First-principles data

CoPtAl [#63] by r2SCAN, with independent particles → Im(ñ) of the film at 365 nm 2.40, refractive index n of the film at 365 nm 2.01
BiAsO4 [I41/amd] by r²SCAN → STH level depth 1.06 eV, self-trapping energy for holes 0.155 eV
K2GeSe3 [#2], antisite Se on the Ge sublattice (SeGe), in the growth environment that most promotes this defect by r2SCAN+rVV10 with HSE06 band edges → E_f(q = +2, E_F = E_VBM) 0.56 eV, E_f(q = +1, E_F = E_VBM) 0.74 eV, E_f(q = 0, E_F = E_VBM) 1.05 eV, E_f(q = -1, E_F = E_VBM) 2.76 eV, E_f(q = -2, E_F = E_VBM) 4.84 eV
AuCuSb2Se4 [#82] by r2SCAN+D3(BJ) → ΔH_f 0.1 eV per atom
UGeO4 [#141] by r2SCAN+U → unsigned on-site spin magnetic moment (U, w/ SOC) 1.57 Bohr magnetons
Mg5Ag3 [#229], neutral missing Mg atom (VMg), Mg-rich by r²SCAN → energy of formation 0.0 eV
YCo10Al2 [#71] by r²SCAN → cell volume per atom 13 Å³ per atom
Sr2Bi2O5 [#62], neutral missing Bi atom (VBi), Wyckoff 4c, x = 0.31, y = 0.25, z = 0.37, bismuth-rich by r²SCAN → energy of formation 4.6 eV